1. Zr₂Nb₂Rh (space group I4/mmm): r²SCAN unscreened Drude plasma energy 4.61 eV, smallest principal value of unscreened ħω_p 3.06 eV, lowest plasmon frequency 10.98 eV, −ε1/ε2 at 633 nm 0.23, solar absorptivity of the opaque material 35 %, visible light transmittance of a 10 nm film 18 %
2. Rb₂Si₃B₂O₁₀ (space group Fdd2): r²SCAN mean net atomic charge of Rb from Bader analysis 0.90 e, mean net atomic charge of Si from Bader analysis 3.33 e, mean net atomic charge of B from Bader analysis 2.45 e, mean net atomic charge of O from Bader analysis -1.67 e